Computed values

Formula; Space group; Theory; Result
ZnBeS2; Cm; r2SCAN; electron effective mass 0.56 m0
orthorhombic osmium diboride; -; vdW-DF2; "second-order elastic constant C33 633 GPa; second-order elastic constant C44 155 GPa; second-order elastic constant C66 175 GPa"